Simulation summary

tetragonal U$_{2}$Ir$_{2}$Sn (space group P4/mbm) by r²SCAN => absolute value of the spin moment μ$_{S}$ at the U site (SOC included) 1.50 μ_B
Au2B2Se3S (space group C2) by r²SCAN => V$_{zz}$(B) -0.133 ×10²¹ V/m², asymmetry parameter of the electric field gradient at B 0.80, absolute value of the nuclear quadrupole coupling constant of boron 0.131 MHz, max. NQR freq. (B) 0.072 MHz, V$_{zz}$(S) -13.3 ×10²¹ V/m², asymmetry parameter of the electric field gradient at S 0.36
Ra2MnF6 (space group P-3m1) by r2SCAN+U => NN Mn–F separation 2.11 Å, NN Ra–F separation 2.82 Å
monoclinic SrAgF$_{4}$ (space group C2/m), T = 300 K by r²SCAN => phonon thermal conductivity 3.2 W m⁻¹ K⁻¹, κ$_{lat}$ without phonon-isotope scattering 3.2 W m⁻¹ K⁻¹, lattice thermal conductivity including grain-boundary scattering (100 nm grains) 2.4 W m⁻¹ K⁻¹, lattice thermal diffusivity (D$_{lat}$) 1.3 mm²/s, ρc_v 2.40 MJ/(m³ K), anharmonic phonon line width in % of frequency (heat-capacity-weighted average) 4.3